First-principles data

| crystal | symmetry | system | method | remark | result |
|---|---|---|---|---|---|
| Ag2GeSSe2 | Cmc2_1 | (010) surface, film thickness 7.1 Å | HSE06 | - | surface electron affinity χ 4.1 eV |
| melt-quenched amorphous B78H22 (1.967 g/cm3) | - | - | r2SCAN+rVV10 | a learned potential made the glass; the alloy has partly unmixed | κ_min (Cahill-Pohl, 300 K) 1.9 W/(m K); Cahill minimum lattice thermal conductivity κ_min at high temperature 3.7 W/(m K); longitudinal sound velocity v_l 11.3 km/s; S-wave velocity 7.01 km/s |